Simulation summary

Q: What does r2SCAN+rVV10 give for silicon(IV) oxide (SiO2) (I-42d, tetragonal)?
A: The mass density is 2.31 g/cc, the energy above the convex hull of competing phases is 20 meV/atom and the cohesive energy per atom is 6.54 eV/atom.
In experiments on SiO2 (phase not stated), the cohesive energy is 433 kcal/mol, or 6.26 eV per atom. In experiments on SiO2 (α), the density is 2.6 g/cm³.

Q: What does r2SCAN+rVV10 give for TeSe (Pmmn, orthorhombic)?
A: The mass density is 5.07 g/cc.

Task: estimate the r2SCAN meta-GGA result for Ru7C (P21).
Answer: mass density 11.68 g/cc, energy above the convex hull of competing phases 197 meV/atom, cohesive energy per atom 6.26 eV/atom and DOS at the Fermi level 1.03 per eV per atom

Task: estimate the r2SCAN meta-GGA result for Au2Sr3O4 (C2/m, monoclinic).
Answer: mass density 7.41 g/cc, energy above the convex hull of competing phases 72 meV/atom and cohesive energy per atom 4.65 eV/atom